r2SCAN predicts that CuZr2P [Amm2] has a calculated band gap of 0.0 eV.